tetragonal PtCaSi₃ in I4mm; r2SCAN; unit cell volume (10 atoms) 175.8 Å³
Ca3SrNb2O9 in P-3m1; MACE-MPA-0 (machine-learned potential); unit cell volume (Z = 1) 236.4 Å³
inverse perovskite InSc₃N; r2SCAN; unit cell volume 88.92 Å³; number of formula units Z 1
hexagonal ordered Zr₀.₅Ti₀.₅Ge in P6̄m2; PET-OMat-S (machine-learned potential); unit cell volume (4 atoms) 76.51 Å³; volume per atom 19.13 Å³
Ag2CuPS4 in I-4; HSE06; unit cell volume 325.1 Å³; number of formula units Z 2; volume per atom 20.32 Å³
B4Al2Sb2PN3 in Pm; MACE-MPA-0 (machine-learned potential); unit cell volume (Z = 1) 174.3 Å³
SnSbAs2 in R3m; r²SCAN+rVV10; unit cell volume (hexagonal axes) 306.0 Å³; number of atoms in the cell 12
Li5MnO6 in P-3; r²SCAN+U; unit cell volume (24 atoms) 209.3 Å³; volume per atom 8.720 Å³